Simulation summary

hexagonal V2CSe (P63/mmc, hexagonal) by r2SCAN → colour CIELAB (L*) 71, colour CIELAB (a*) 3, colour CIELAB (b*) -1, colour CIELAB (C*) 3
orthorhombic W2Mo (Cmcm, orthorhombic) by r2SCAN → volume 15.8 Å³/atom
Cu2V2O7 (Fdd2), at 300 K by r2SCAN → isochoric heat capacity 2.41 MJ/(m³ K)
rhombohedral CaCu2Si (R3m, rhombohedral) by r2SCAN → mean Bader charge (Ca) 1.40 e, mean Bader charge (Cu) -0.40 e, mean Bader charge (Si) -0.61 e
monoclinic BaCoS2 (P21/m, monoclinic) by HSE06 → calculated band gap 2.13 eV
(001)-oriented tetragonal MgBeSn2As4 surface (I-4, tetragonal), outermost layer a half-occupied layer of As, subsurface BeSn, from the bulk band edges by HSE06 → surface electron affinity 4.24 eV
Ca3Ge0.095Sn0.905O (Pm-3m, cubic), random-alloy phase by r2SCAN → mixing energy 1.0 meV/atom, interaction parameter 0.058 eV per shared site, density 3.75 g/cm³, volume above Vegard's law 0.0 %
triclinic ordered AgTlS1.5Te0.25Se0.25 (P1, triclinic), +3.6% strain applied along the [001] axis by PBEsol → lattice constant a 7.128 Å, lattice constant b 7.158 Å, lattice constant c 8.723 Å, density 6.450 g/cm³, mean distance to the nearest neighbour 2.539 Å, shortest distance from Se to its first shell of neighbours 2.627 Å
RaOs2O6 (P212121) by HSE06 → calculated band gap 1.79 eV
monoclinic Mg5InBi4 (C2/m, monoclinic) by r2SCAN+rVV10 → states at the Fermi level per eV per atom of its element (In 5s) 0.39, states at the Fermi level per eV per atom of its element (In 5p) 0.045, states at the Fermi level per eV per atom of its element (Bi 6s) 0.009, states at the Fermi level per eV per atom of its element (Bi 6p) 0.18
InAsS (P21/m), electrons by r2SCAN+SOC (remark: The undoped crystal's own electrons and holes change the coefficient by 10 μV/K or more up to 10²⁰ per cm³ at 300 K, up to 10²⁰ at 600 K and up to 10²¹ at 900 K, and the second set's often at heavier doping and lower temperature too. Those values hang on the overlap, and on giving electrons and holes the same relaxation time. r2SCAN can close a real gap. HSE06 gives these bands no gap) → Seebeck coefficient at 900 K (doping 1e+19 per cm³) -18 μV/K, Seebeck coefficient at 900 K (doping 1e+20 per cm³) -37 μV/K, Seebeck coefficient at 900 K (doping 1e+21 per cm³) -98 μV/K
AgAuNiBi (P3m1) by rev-vdW-DF2 → density of states within about 0.2 eV of the Fermi level 0.521 states/eV per atom, mean Fermi velocity 5.442 10⁵ m/s